Calculated properties

hexagonal VSi2 was studied in vdW-DF2, where its magnetic moment equals 0.00 μB per formula unit.

orthorhombic Ni2Pd6Te in Cmmm, no. 65 was studied in DFT-PBEsol (remark: the magnetic order is undecided), where its magnetic moment per formula unit equals 2.28 μB.

Within DFT-r2SCAN, KIr2As2 in I4/mmm is found to have a total magnetic moment of 0.00 μB per formula unit.

hexagonal Zr8B5AsN4 in P6_3/mmc, no. 194 was studied in DFT-PBEsol, where its total magnetization per formula unit equals 0.00 μ_B.